Calculated properties

Compound  Method  Remark  Electron barrier [eV]  Hole barrier [eV]
VN/Ge(111) metal-semiconductor junction  r²SCAN with HSE06 band edges  this method failed its lab check  0.70  -0.04